Simulation summary

## In2AlAsSe3 (Cm)
r2SCAN+rVV10 results
specific heat at constant volume at 298 K: 0.287 kJ/(kg K)

## MgTiTeO6 (P-31c)
r2SCAN results
specific heat at constant volume at 298 K: 0.545 kJ/(kg K)

## Cu3(AsO4)2 (P-1)
r2SCAN results
specific heat at constant volume at 298 K: 0.509 kJ/(kg K)

## CsIO3 (Pmn2_1)
r2SCAN results
specific heat at constant volume at 298 K: 0.334 kJ/(kg K)

## Eu3(BO3)2 (C2/c)
r2SCAN results
specific heat at constant volume at 298 K: 0.338 kJ/(kg K)

## CaMg(PO4)F (C2/c)
r2SCAN results
specific heat at constant volume at 298 K: 0.773 kJ/(kg K)

## La4NS3Cl3 (P6_3mc)
r2SCAN results
specific heat at constant volume at 298 K: 0.329 kJ/(kg K)

## Zn2TiF8 (C2/m)
r2SCAN results
specific heat at constant volume at 298 K: 0.694 kJ/(kg K)